Compound, Symmetry, Theory, Volume of the conventional unit cell (Z = 1) [Å³]
Cu3ZnGa2, P4/mmm, r²SCAN, 78.11